Calculated properties

Task: estimate the r2SCAN+rVV10 result for C16H16N6 (space group P21/c, no. 14).
Answer: hole mass (along b) 1.4 m_e